Computed values

We ran r2SCAN meta-GGA on a (111) slab of cadmium phosphide (Cd₂P₅) (space group F4̄3m) (remark: may be polar) and found that its surface energy is 0.69 J/m2.

When a (100) slab of neodymium copper antimonide (Nd₄Cu₃Sb₈) (space group P4̄2m) is calculated with r2SCAN meta-GGA, the surface energy is 0.81 J/m2.